First-principles data

crystal & symmetry & system & functional & result \\
\hline
BeAl2O4 & R32 & - & PBEsol, harmonic & softest optical mode frequency at q = 0 in GGA-PBEsol (negative if unstable) 135 1/cm; GGA-PBEsol frequency of the top Gamma-point phonon excluding the LO shift 1044 1/cm; lowest phonon frequency at cell-doubling q-points (PBEsol, negative if imaginary) 50 1/cm; GGA-PBEsol frequency of the leading phonon instability (negative, 0 if absent) 0 1/cm; maximum lattice vibrational frequency at the PBEsol level 1134 1/cm; mean vibrational frequency calculated with the PBEsol functional 515 1/cm \\
In3BeZr5 & P63/mcm & element: Be & PBEsol, harmonic & softest optical mode frequency at q = 0 in GGA-PBEsol (negative if unstable) 19 1/cm; GGA-PBEsol frequency of the top Gamma-point phonon excluding the LO shift 471 1/cm; lowest phonon frequency at cell-doubling q-points (PBEsol, negative if imaginary) 4 1/cm; GGA-PBEsol frequency of the leading phonon instability (negative, 0 if absent) 0 1/cm; maximum lattice vibrational frequency at the PBEsol level 473 1/cm; mean vibrational frequency calculated with the PBEsol functional 165 1/cm \\
PbCsPS4 & Pnma & - & PBEsol, harmonic & softest optical mode frequency at q = 0 in GGA-PBEsol (negative if unstable) -43 1/cm; GGA-PBEsol frequency of the top Gamma-point phonon excluding the LO shift 557 1/cm; lowest phonon frequency at cell-doubling q-points (PBEsol, negative if imaginary) -43 1/cm; GGA-PBEsol frequency of the leading phonon instability (negative, 0 if absent) -43 1/cm; maximum lattice vibrational frequency at the PBEsol level 572 1/cm \\
BeNaAs & P63/mmc & element: Na & PBEsol, harmonic & softest optical mode frequency at q = 0 in GGA-PBEsol (negative if unstable) 66 1/cm; GGA-PBEsol frequency of the top Gamma-point phonon excluding the LO shift 582 1/cm; lowest phonon frequency at cell-doubling q-points (PBEsol, negative if imaginary) 43 1/cm; GGA-PBEsol frequency of the leading phonon instability (negative, 0 if absent) 0 1/cm; maximum lattice vibrational frequency at the PBEsol level 616 1/cm; mean vibrational frequency calculated with the PBEsol functional 258 1/cm \\
cubic NbBaO3 & - & element: O & PBEsol, harmonic & softest optical mode frequency at q = 0 in GGA-PBEsol (negative if unstable) 129 1/cm; GGA-PBEsol frequency of the top Gamma-point phonon excluding the LO shift 540 1/cm; lowest phonon frequency at cell-doubling q-points (PBEsol, negative if imaginary) 87 1/cm; GGA-PBEsol frequency of the leading phonon instability (negative, 0 if absent) 0 1/cm; maximum lattice vibrational frequency at the PBEsol level 704 1/cm; mean vibrational frequency calculated with the PBEsol functional 310 1/cm \\
MoCsN2 & Fd-3m & element: Cs & PBEsol, harmonic & softest optical mode frequency at q = 0 in GGA-PBEsol (negative if unstable) 40 1/cm; GGA-PBEsol frequency of the top Gamma-point phonon excluding the LO shift 1002 1/cm; lowest phonon frequency at cell-doubling q-points (PBEsol, negative if imaginary) -46 1/cm; GGA-PBEsol frequency of the leading phonon instability (negative, 0 if absent) -46 1/cm; maximum lattice vibrational frequency at the PBEsol level 1002 1/cm \\
ZnBiO2I & P4mm & - & PBEsol, harmonic & softest optical mode frequency at q = 0 in GGA-PBEsol (negative if unstable) 62 1/cm; GGA-PBEsol frequency of the top Gamma-point phonon excluding the LO shift 454 1/cm; lowest phonon frequency at cell-doubling q-points (PBEsol, negative if imaginary) 20 1/cm; GGA-PBEsol frequency of the leading phonon instability (negative, 0 if absent) 0 1/cm; maximum lattice vibrational frequency at the PBEsol level 522 1/cm; mean vibrational frequency calculated with the PBEsol functional 216 1/cm \\
CoTc6Ge & P-6m2 & - & PBEsol, harmonic & softest optical mode frequency at q = 0 in GGA-PBEsol (negative if unstable) 56 1/cm; GGA-PBEsol frequency of the top Gamma-point phonon excluding the LO shift 256 1/cm; lowest phonon frequency at cell-doubling q-points (PBEsol, negative if imaginary) 73 1/cm; GGA-PBEsol frequency of the leading phonon instability (negative, 0 if absent) 0 1/cm; maximum lattice vibrational frequency at the PBEsol level 278 1/cm; mean vibrational frequency calculated with the PBEsol functional 187 1/cm \\
InNaTe2 & I4/mcm & element: Na & PBEsol, harmonic & softest optical mode frequency at q = 0 in GGA-PBEsol (negative if unstable) 46 1/cm; GGA-PBEsol frequency of the top Gamma-point phonon excluding the LO shift 188 1/cm; lowest phonon frequency at cell-doubling q-points (PBEsol, negative if imaginary) 25 1/cm; GGA-PBEsol frequency of the leading phonon instability (negative, 0 if absent) 0 1/cm; maximum lattice vibrational frequency at the PBEsol level 193 1/cm; mean vibrational frequency calculated with the PBEsol functional 93 1/cm \\
PdNaH2 & P4/mmm & - & PBEsol, harmonic & softest optical mode frequency at q = 0 in GGA-PBEsol (negative if unstable) 174 1/cm; GGA-PBEsol frequency of the top Gamma-point phonon excluding the LO shift 1450 1/cm; lowest phonon frequency at cell-doubling q-points (PBEsol, negative if imaginary) 49 1/cm; GGA-PBEsol frequency of the leading phonon instability (negative, 0 if absent) 0 1/cm; maximum lattice vibrational frequency at the PBEsol level 1626 1/cm; mean vibrational frequency calculated with the PBEsol functional 542 1/cm \\
BePtC2N2 & R3m & - & PBEsol, harmonic & softest optical mode frequency at q = 0 in GGA-PBEsol (negative if unstable) 107 1/cm; GGA-PBEsol frequency of the top Gamma-point phonon excluding the LO shift 2201 1/cm; lowest phonon frequency at cell-doubling q-points (PBEsol, negative if imaginary) 37 1/cm; GGA-PBEsol frequency of the leading phonon instability (negative, 0 if absent) 0 1/cm; maximum lattice vibrational frequency at the PBEsol level 2220 1/cm; mean vibrational frequency calculated with the PBEsol functional 570 1/cm \\
LaAuSi & P-6m2 & - & PBEsol, harmonic & softest optical mode frequency at q = 0 in GGA-PBEsol (negative if unstable) 66 1/cm; GGA-PBEsol frequency of the top Gamma-point phonon excluding the LO shift 286 1/cm; lowest phonon frequency at cell-doubling q-points (PBEsol, negative if imaginary) 58 1/cm; GGA-PBEsol frequency of the leading phonon instability (negative, 0 if absent) 0 1/cm; maximum lattice vibrational frequency at the PBEsol level 334 1/cm; mean vibrational frequency calculated with the PBEsol functional 141 1/cm \\
YB2C2 & Pbcn & - & PBEsol, harmonic & softest optical mode frequency at q = 0 in GGA-PBEsol (negative if unstable) -26 1/cm; GGA-PBEsol frequency of the top Gamma-point phonon excluding the LO shift 1128 1/cm; lowest phonon frequency at cell-doubling q-points (PBEsol, negative if imaginary) 42 1/cm; maximum lattice vibrational frequency at the PBEsol level 1141 1/cm \\